DFT results

V2PtGe (P4/mmm) was studied in r2SCAN, where its Re ε_r at 633 nm wavelength equals 2.0 and its imaginary part of the dielectric function at 633 nm equals 20.
Within PBEsol, Ru₃AgCo₃ (R3m) is found to have a calculated energy gap of 0.0 eV.
In3Ga8Sn (R3m) was studied in r2SCAN, where its n(Ga 4p) per atom summed over filled states equals 1.8, its band center ε_4p − E_F of occupied Ga states equals -4.31 eV, its n(Sn 5s) per atom summed over filled states equals 1.6, its band center ε_5s − E_F of occupied Sn states equals -6.07 eV, its n(Sn 5p) per atom summed over filled states equals 2.0 and its band center ε_5p − E_F of occupied Sn states equals -3.24 eV.
Within r2SCAN, Ca2Ir2Ga3 (C2/m) is found to have an imaginary dielectric function ε_2 (interband only) at 3 eV of 9.7 and an imaginary dielectric function ε_2 (interband only) at 5 eV of 6.3.
Within r2SCAN, Sc₄Mn₃Al₁₆ (P4/mmm) is found to have a Mn–Al nearest-neighbor distance of 2.35 Å, a nearest-neighbour Al–Al distance of 2.62 Å and a Sc–Al nearest-neighbor distance of 2.94 Å.
Within r2SCAN, HoAgS2 (P43212) (remark: 4f levels left out) is found to have a distance to the convex hull of 0.0 meV atom⁻¹ and a crystallographic density D_x of 6.26 g/cc.
Within r2SCAN, Nb₂Rh₃In₂ (R3̄m) is found to have a plasma energy of 2.48 eV, an rms band velocity at the Fermi level of 3.69 ×10⁵ m/s, a resistivity–mean free path product (ρλ) of 32.8 ×10⁻¹⁶ Ω m², a minimum plasma energy ħω_p of 2.31 eV, a maximum plasma frequency of 2.78 eV and a figure of merit ρλ along the optimal transport axis of 26.0 ×10⁻¹⁶ Ω m².
Zr_{Lu} in Lu₂Mo₃O₁₂ (Pbcn) was studied in r2SCAN with HSE06 band edges (remark: further charges may be stable), where its PL FWHM (300 K, hole capture, initial charge 0) equals 0.47 eV.